Calculated properties

indium gallium oxide In3GaO (space group Pm-3m) | PBEsol | volume of the conventional unit cell (Z = 1): 106.1 Å³
Cs2NaMoF6 (space group Fm-3m) | Hartree-Fock | unit cell volume: 750.2 Å³ | number of formula units Z: 4
intermetallic TaMo3Ir2Co2 (space group Fmm2) | HSE06 | unit cell volume: 445.1 Å³ | number of atoms in the cell: 32
sodium copper selenide NaCu4Se4 (space group P63/mmc) | r2SCAN | unit-cell volume (Z = 2): 348.7 Å³
magnesium cobalt oxide Mg2CoO3 (space group Immm) | r2SCAN+U | cell volume (Z = 2): 113.2 Å³
ZrS2 (space group Pnma) | PBEsol | unit cell volume: 209.0 Å³ | number of atoms in the cell: 12
yttrium hafnium tungsten oxide Y2HfWO8 (space group I-4) | r2SCAN | unit cell volume (Z = 2): 297.8 Å³
HfNb2Mn3 (space group P4/mmm) | PET-OMat-S (machine-learned potential) | volume of the unit cell: 89.18 Å³ | number of atoms in the cell: 6
cadmium zinc sulfide CdZnS2 (space group P3m1) | PBEsol | unit cell volume: 263.1 Å³ | number of formula units Z: 3 | volume per atom: 21.92 Å³
hafnium selenide Hf3Se (space group Cmcm) | PET-OMat-S (machine-learned potential) | cell volume (Z = 4): 323.6 Å³
Sc2SiTe5 (space group P2/m) | r2SCAN+rVV10 | conventional cell volume (80 atoms): 2482 Å³
Li2Si3O7 (space group Pbcm) | rigid-ion Morse (force field) | cell volume V (48 atoms): 586.1 Å³
α-alane (AlH3) | revPBE | unit cell volume (hexagonal axes, 24 atoms): 210.5 Å³
TiW2SiC4 (space group P3m1) | HSE06 | volume of the conventional unit cell: 96.82 Å³ | number of atoms in the cell: 8
intermetallic WCo2Ir4Ga (space group P4/mmm) | r2SCAN | volume of the unit cell (8 atoms): 108.5 Å³
MnPt5Si (space group P4/mmm) | r2SCAN | unit cell volume: 106.6 Å³ | number of atoms in the cell: 7 | volume per atom: 15.23 Å³
BaSn2Te3 (space group P-3m1) | HSE06 | volume of the conventional unit cell: 431.0 Å³ | number of formula units Z: 2
yttrium cobalt silver carbide Y2CoAgC (space group P4/mmm) | r2SCAN | cell volume (5 atoms): 91.60 Å³
scandium aluminum oxide Sc4Al2O9 (space group P-3c1) | r2SCAN | unit-cell volume (30 atoms): 316.8 Å³
Ag2WS4 (space group I-42m) | r2SCAN+rVV10 | volume of the unit cell: 335.4 Å³ | number of atoms in the cell: 14 | volume per atom: 23.95 Å³
intermetallic Li2AgIn (space group F-43m) | WC | unit cell volume (Z = 4): 274.3 Å³
In4NP2As (space group Cm) | r2SCAN+rVV10 | unit cell volume: 371.4 Å³ | number of atoms in the cell: 16
InCuP2Se6 (space group P-31c) | SevenNet-0+D3(BJ) (machine-learned potential) | unit cell volume (Z = 2): 449.0 Å³ | volume per atom: 22.45 Å³
KNb2CS2 (space group R-3m) | r2SCAN | cell volume (hexagonal axes, 18 atoms): 297.2 Å³